Q: What does r2SCAN+U give for Na2NiNpO6 [I4/mmm]?
A: The energy above hull is 153 meV/atom and the density is 5.97 g/cm³.